crystal & theory & remark & mean Born effective charge (BEC) on bismuth atoms [e] & mean Born effective charge (BEC) on oxygen atoms [e] & mean Born effective charge (BEC) on tantalum atoms [e] & mean Born effective charge (BEC) on tellurium atoms [e] \\
\hline
amorphous 24Ta2O5-9.3Bi2O3-66.7TeO2 (mol%) & r2SCAN+rVV10 & a learned potential made the glass & 4.57 & -2.44 & 6.40 & 4.38 \\